DFT results

Formula; Symmetry; Functional; Result
Ge2 La1 Mg2; I4/mmm; DFT (r2SCAN); "C_abs/V of a small sphere in water (400–700 nm) 15 μm²/μm³; C_abs/V of a small sphere in water (700–1350 nm) 5.1 μm²/μm³"
Cr4SbSe8; R-3m; DFT (r2SCAN); antimony site moment 0.04 Bohr magnetons